Calculated properties

Y3Zn2 (P4/mbm) by DFT-r2SCAN → Y–Zn nearest-neighbor distance 3.02 Å, distance between nearest zinc atoms 3.02 Å
calcium scandium zirconium nitride (CaSc₃Zr₂N₆) (C2/m, #12) by DFT-r2SCAN → Zr–N nearest-neighbor distance 2.19 Å, Sc–N nearest-neighbor distance 2.21 Å, Ca–N nearest-neighbor distance 2.38 Å
Ti₆NbSn intermetallic (Amm2, #38) by DFT-r2SCAN → distance between nearest titanium atoms 2.71 Å, Ti–Nb nearest-neighbor distance 2.76 Å, Ti–Sn nearest-neighbor distance 2.90 Å
Zr₆TaZn₅ intermetallic (Immm, #71) by DFT-r2SCAN → Zr–Zn nearest-neighbor distance 2.85 Å, Zr–Ta nearest-neighbor distance 2.91 Å
La4Au2In5 (P2/m) by DFT-r2SCAN → distance between nearest gold atoms 2.92 Å, Au–In nearest-neighbor distance 3.05 Å, distance between nearest indium atoms 3.05 Å, La–Au nearest-neighbor distance 3.13 Å
strontium rhodium antimonide (Sr₂Rh₃Sb₂) (C2/m, #12) by DFT-r2SCAN → Rh–Sb nearest-neighbor distance 2.57 Å, Sr–Rh nearest-neighbor distance 3.22 Å
sodium neptunium fluoride (Na₃NpF₇) (Cm, #8) by DFT-r2SCAN → Np–F nearest-neighbor distance 2.18 Å, Na–F nearest-neighbor distance 2.26 Å
ZrPd₃Zn₂ intermetallic (P-3m1, #164) by DFT-r2SCAN → Pd–Zn nearest-neighbor distance 2.53 Å, Zr–Pd nearest-neighbor distance 2.73 Å
MgPd2F8 (C2/m) by DFT-r2SCAN → Pd–F nearest-neighbor distance 1.92 Å, Mg–F nearest-neighbor distance 1.95 Å
barium platinum phosphide (Ba₂Pt₈P) (Amm2, #38) by DFT-r2SCAN → Pt–P nearest-neighbor distance 2.28 Å, distance between nearest platinum atoms 2.69 Å, Ba–Pt nearest-neighbor distance 3.12 Å
vonsenite (Fe₃O₂(BO₃)) by r2SCAN+U → B–O nearest-neighbor distance 1.37 Å, Fe–O nearest-neighbor distance 1.96 Å
palladium copper telluride (Pd₆Cu₅Te) (Immm, #71) by DFT-r2SCAN → Pd–Cu nearest-neighbor distance 2.54 Å, Pd–Te nearest-neighbor distance 2.67 Å
strontium copper aluminum selenide (SrCu₂AlSe₄) (I-42m, #121) by DFT-r2SCAN → Al–Se nearest-neighbor distance 2.39 Å, Cu–Se nearest-neighbor distance 2.49 Å, Sr–Se nearest-neighbor distance 3.13 Å
Fe₅Ni₇ intermetallic (C2/m, #12) by DFT-r2SCAN → Fe–Ni nearest-neighbor distance 2.44 Å
FrZnNiF6 (Imma) by r2SCAN+U → Ni–F nearest-neighbor distance 1.83 Å, Zn–F nearest-neighbor distance 1.94 Å, Fr–F nearest-neighbor distance 3.08 Å
Sr6ZrO8 (Fm-3m) by DFT-r2SCAN → Zr–O nearest-neighbor distance 2.14 Å, Sr–O nearest-neighbor distance 2.54 Å